Simulation summary

Crystal & Space group & System & Method & Remark & Result \\
\hline
InAlNSb & R3m & on the lattice of InGaNSb & r2SCAN & doubtful & average v$_{F}$ 5.174 10⁵ m/s \\
UTc$_{2}$Si$_{2}$ & I4/mmm & - & r2SCAN & - & shear modulus G 46 GPa; Young's modulus 126 GPa \\